DFT results

crystal & symmetry & case & functional & remark & result \\
\hline
FeSb$_{2}$O$_{4}$ & P4$_{2}$/mbc & - & r2SCAN+U & - & net magnetic moment μ 0.00 μ_B/atom \\
Rh$_{4}$Zr$_{3}$Y & R$\bar{3}$m & - & r²SCAN & - & principal component of the electric field gradient at the yttrium site -2.03 ×10²¹ V/m²; EFG asymmetry (Y) 0.00 \\
SnNi$_{2}$Y$_{2}$ & Immm & - & PBEsol + SOC & - & superconducting critical temperature T$_{c}$ at μ* = 0.10 0.41 K; superconducting critical temperature T$_{c}$ at μ* = 0.16 0.00 K \\
chalcopyrite-type BeSiP$_{2}$ & - & (2 1 1) surface & r²SCAN & - & surface formation energy 1.28 J/m² \\
Ba4Mo3S7 & Fm-3m & neutral S vacancy, S-rich & r²SCAN & - & ΔE$_{f}$ 4.12 eV \\
SrSi$_{4}$N$_{6}$ & Cm & - & r²SCAN & - & ρ$_{calc}$ 3.65 g/cm³; E$_{coh}$ 5.80 eV atom⁻¹ \\
TlTaS3 & Pnma & Cl on S's site, site 4c at 0.25 0.25 0.79 & HSE & - & E(0/+) - E$_{VBM}$ 1.09 eV; donor ionization energy (0/+) 0.00 eV \\
MnLiAs & P4/nmm & - & HSE & - & electronic dielectric constant 7.81; optical index n 2.79; optical anisotropy Δn 0.228; R (below E$_{g}$) 0.224; high-frequency polarizability α$_{∞}$ 9.03 Å³ per formula unit \\
Zn$_{6}$S$_{5}$Se & P31m & (10$\bar{1}$0) surface, 17.2 Å thin film & r2SCAN+SOC & doubtful: it includes the strain energy of another functional's geometry & surface formation energy 0.48 J/m² \\
Zn$_{2}$ScY & P4/mmm & - & r²SCAN & - & C$_{abs}$/V of a small sphere in water (400–700 nm) 17 μm²/μm³; C$_{abs}$/V of a small sphere in water (700–1350 nm) 6.4 μm²/μm³ \\
TaMgTeO$_{6}$ & P$\bar{3}$1c & - & r²SCAN & - & O 2p PDOS per atom integrated over occupied states 5.0; mean energy of the filled oxygen 2p states measured from the Fermi level -4.62 eV \\
In3NAsSb & Cm & - & HSE & doubtful: it includes the strain energy of another functional's geometry & formation enthalpy 0.00 eV atom⁻¹ \\
Pd$_{2}$LaCa & P4/mmm & - & r²SCAN & - & formation enthalpy -0.74 eV atom⁻¹ \\
La2Pt2SbP & P3m1 & - & r²SCAN & metallic, and in good metals electrons carry most of the heat & electronic part of the thermal conductivity at room temperature derived from the electrical resistivity via the W–F law 11 W/(m·K); Pugh's ratio B/G 2.74; longitudinal speed of sound 4.01 km s⁻¹; shear sound velocity 1.99 km s⁻¹; average elastic wave velocity v$_{m}$ 2.23 km s⁻¹; Debye temp. 232 K; minimum phonon thermal conductivity 0.54 W/(m·K) \\
Ga$_{3}$IrMg$_{2}$ & P6$_{3}$/mmc & - & r²SCAN & - & formation enthalpy -0.41 eV atom⁻¹ \\
Ag$_{10}$Si$_{3}$S$_{11}$ & P$\bar{1}$ & Si$_\text{S}$ defect, Wyckoff 2i, x = 0.28, y = 0.16, z = 0.61, growth conditions giving the defect its lowest formation energy & r2SCAN with HSE06 band edges & - & energy of formation for net charge -2 with the electron chemical potential at the VBM 6.11 eV \\
Pt$_{6}$Pd$_{6}$Sr & Immm & - & r²SCAN & - & plasma frequency 3.64 eV; v$_{F}$,rms 2.73 ×10⁵ m/s; product of electrical resistivity ρ and carrier mean free path λ 11.5 ×10⁻¹⁶ Ω m²; ω$_{p}$,min 3.27 eV; Drude plasma energy (maximum over directions) 4.11 eV; ρλ product along the best axis 9.81 ×10⁻¹⁶ Ω m² \\
LuKS$_{2}$ & R$\bar{3}$m & - & r2SCAN shifted to the HSE06 gap & - & n$_{o}$(589 nm) 2.28; refractive index n in the crystallographic c direction at λ = 589 nm 2.16 \\
Ag$_{2}$Sr$_{5}$O$_{8}$ & I4/mmm & - & r2SCAN + SOC & - & spin-orbit-induced spin splitting in the valence band 0.00 meV; valence-band spin-splitting constant 0.00 eV Å; spin-splitting energy ΔE (CB) 0.00 meV; conduction band spin splitting parameter α$_{c}$ 0.00 eV Å \\
RbPuO$_{5}$As & C2/c & - & r2SCAN+U & - & magnetic moment on the plutonium atom 3.47 μ_B \\
MnAsSe & P21/c & - & r²SCAN & - & elastic constant C$_{46}$ 0.4 GPa \\
CuRu$_{2}$Y$_{4}$ & R$\bar{3}$m & - & r²SCAN & - & mean Bader charge on yttrium atoms 1.42 e; mean Bader charge on ruthenium atoms -2.35 e; mean Bader charge on copper atoms -0.99 e \\
InAgSiS$_{4}$ & I$\bar{4}$ & - & r²SCAN & - & largest linear electro-optic coefficient 6.07 pm/V; maximum electro-optic figure of merit n³r 76.5 pm/V; maximum n³r/ε with ε along the applied field 8.81 pm/V \\
ZrSrN$_{2}$ & R$\bar{3}$m & - & HSE & - & formation enthalpy -1.40 eV atom⁻¹ \\